First-principles data

Within PET-OMat-S+D3(BJ) (machine-learned potential), a sheet of rhombohedral Bi2Se3 in R-3m (2 layers) is found to have a cleavage energy of 0.4 J/m^2.
Within PET-OMAD-S+D3(BJ) (machine-learned potential), a freestanding sheet of HfSSe in P3m1, trigonal (layer count 3) is found to have a cleavage energy of 0.7 J/m^2.
A freestanding sheet of BiSb3Se4Te2 in Pm, monoclinic (1 monolayer) was studied in PET-MAD-S 1.6+D3(BJ) (machine-learned potential), where its cleavage energy equals 0.3 J/m^2.
Within PBE+D3(BJ), a freestanding sheet of NbMoS4 in Pmma, orthorhombic (1 monolayer) is found to have a cleavage energy of 0.6 J/m^2.
Within PBE+D3(BJ), a freestanding sheet of 3R-tungsten(IV) sulfide in R3m, rhombohedral (1 monolayer) is found to have a cleavage energy of 0.6 J/m^2.
Within MACE-MPA-0+D3(BJ) (machine-learned potential), a freestanding sheet of Bi3SbTe6 in Cm, monoclinic (layer count 2) is found to have a cleavage energy of 0.5 J/m^2.
A sheet of ZrS2 in P63/mmc (2 layers) was studied in vdW-DF, where its cleavage energy equals 0.3 J/m^2.
Within LDA, a freestanding sheet of GeSb2Se4 in R3m, rhombohedral (layer count 2) is found to have a cleavage energy of 0.5 J/m^2.